Simulation summary

strained cells' levels (r2SCAN, without spin-orbit coupling) predicts that Hg$_2$Ni$_3$O$_8$ (C2/m, No. 12) (temperature: 900, bands: hse06, carriers: electrons, doping: 19) has an electron deformation potential of 2.8 eV.

r²SCAN gives Cu2HgSiTe2S2 (C2) (temperature: 600, carriers: electrons, doping: 19) an electron deformation potential of 5.3 eV, an electronic contribution to the dielectric constant as entered in AMSET of 10.9, a static dielectric constant used in AMSET of 15.4, an effective POP energy of 16 meV and a longitudinal modulus C$_L$ as entered in AMSET of 99 GPa.

strained cells' levels (r2SCAN, without spin-orbit coupling) gives FeSbSe (P2$_1$/c, No. 14) an electron deformation potential of 2.0 eV.

strained cells' levels (r2SCAN, without spin-orbit coupling) gives Hg$_{11}$ZnS$_{12}$ (P1, No. 1) (temperature: 600, bands: hse06, carriers: electrons, doping: 19) an electron deformation potential of 1.6 eV.

strained cells' levels (r2SCAN, without spin-orbit coupling) gives Cu$_2$ZrSe$_3$ (C2/m, No. 12) an electron deformation potential of 1.4 eV.

strained cells' levels (r2SCAN, without spin-orbit coupling) predicts that Al$_2$GeTe (I-42d, No. 122) has an electron deformation potential of 1.8 eV.